Computed values

[r²SCAN] AlAgI4 [I-4, no. 82]: computed E_g = 3.56 eV